Simulation summary

Crystal; Symmetry; Theory; Volume [Å³/atom]
Bi2OsZr3Sc3; P-62m, No. 189; r²SCAN; 23.3